* Na5ClF4 [C2/m]: r2SCAN m*_h,b 0.48 m_0
* PaHg₃Se₂F₆ [C2/m]: r2SCAN+rVV10 effective mass of holes at 27° to the ab-plane normal 3.9 m_0, m*_h,b 4.4 m_0, effective hole mass 13° away from the [10−1] direction 10 m_0
* RuInZn₂O₆ [C2/c]: r2SCAN hole eff. mass (3° from c) 2.3 m_0, effective mass of holes at 3° to the bc-plane normal 4.6 m_0, m*_h,b 21 m_0
* C2H9N4O5P [P-1]: r2SCAN+rVV10 hole eff. mass (c direction) 2.8 m_0, effective mass of holes at 15° to the bc-plane normal 22 m_0
* ZrTeS₄ [C2/m]: r2SCAN+rVV10 hole eff. mass (3° from c) 0.16 m_0, m*_h,b 0.41 m_0, effective mass of holes at 3° to the bc-plane normal 0.88 m_0
* CaCuMg14O16 [P4/mmm]: r2SCAN effective hole mass parallel to the ab plane 33 m_0, hole eff. mass (c direction) 2.6 m_0
* RbKNa2Te2 [P4mm]: r2SCAN+rVV10 effective hole mass parallel to the ab plane 1.1 m_0
* YB₃O₆ [Ibam]: r2SCAN hole eff. mass (c direction) 1.1 m_0, m_h* along a 5.8 m_0, m*_h,b 6.6 m_0
* VTl₂NaCl₆ [C2/m]: r2SCAN+U+rVV10 m*_h,b 1.8 m_0
* CdAgNa₂Br₆ [P1]: r2SCAN+rVV10 effective hole mass 8° away from the [11−1] direction 4.0 m_0, effective hole mass 17° away from the [101] direction 7.2 m_0, effective hole mass 21° away from the [1−10] direction 11 m_0
* Zr₄SrN₆ [Cmcm]: r2SCAN m_h* along a 0.67 m_0, m*_h,b 2.2 m_0, hole eff. mass (c direction) 7.9 m_0
* C12H12O2 [P21/c]: r2SCAN+rVV10 hole eff. mass (3° from c) 2.3 m_0, effective mass of holes at 3° to the bc-plane normal 3.5 m_0
* PbBe₂P₂O₈ [P2₁/c]: r2SCAN m*_h,b 5.3 m_0, effective hole mass 3° away from the [101] direction 7.5 m_0, effective hole mass 6° away from the [10−1] direction 25 m_0
* C₆H₆CoN₈O₄ [C2/c]: r2SCAN+rVV10 hole eff. mass (c direction) 7.0 m_0
* Na3Sc2UTe6 [C2/m]: r2SCAN+rVV10 m*_h,b 12 m_0, m_h* along a 14 m_0
* LiGaSe₂O₈ [C2/m]: r2SCAN m*_h,b 1.2 m_0, effective mass of holes at 18° to the ab-plane normal 3.5 m_0, hole effective mass at 18 degrees from the crystallographic a direction 13 m_0